First-principles data

We ran revTPSS on L12 TiIr3 (remark: doubtful: it includes the strain energy of another functional's geometry) and found that its formation energy is -0.73 eV per atom.